Formula; Space group; Case; Functional; Result; experiment
cubic cadmium telluride; -; In(Cd); r2SCAN+rVV10 with HSE06 band edges; "transition level above valence band (+1/0) 1.56 eV; transition level below conduction band (+1/0) 0.01 eV"; CdTe (F-43m): defect level below the conduction band = 0.0145 eV (for In, donor), defect level below the conduction band = 14 meV (for In, donor, Cd site)
YPtAg2; #139; -; r2SCAN meta-GGA; "mean Bader basin volume (Y) 13.8 Å³; mean Bader basin volume (Pt) 23.9 Å³; mean Bader basin volume (Ag) 18.8 Å³"; -
C14 Laves phase NbFe2; P63/mmc; -; r2SCAN meta-GGA; "resistivity times mean free path along worst axis 16.3 ×10⁻¹⁶ Ω m²; spin polarisation of current 10 %"; -
Zn3Al2S5Se; #146; -1.5% equibiaxial strain in (0001); DFT (PBEsol); "lowest optical phonon at the zone centre (negative if imaginary) 74.15 cm⁻¹; mean electronic relative permittivity 5.833; long-wavelength refractive index (mean over directions) 2.415; birefringence (extraordinary less ordinary index) 0.043"; -
CaMg2BiAs; P3m1; at 300 K; r2SCAN+rVV10; "lattice thermal conductivity 3.6 W/(m K); isotopically pure lattice thermal conductivity 3.6 W/(m K); lattice thermal conductivity in 100 nm grains 2.2 W/(m K); lattice thermal diffusivity 2.4 mm²/s; isochoric heat capacity 1.48 MJ/(m³ K); heat capacity weighted anharmonic linewidth percent of frequency 1.6"; -
Sr2MgS3; P-3m1; -; PET-OMat-S (machine-learned potential); bulk modulus 54 GPa; -
Ti2FeRu; #225; -; r2SCAN meta-GGA; formation energy -0.51 eV/atom; -
MnCu3Al4; #123; (110) surface plane, 4.1-Å-thick slab; r2SCAN meta-GGA; "density of states within about 0.2 eV of the Fermi level 0.376 states/eV per atom; largest spin moment on one atom 4.090 μB"; -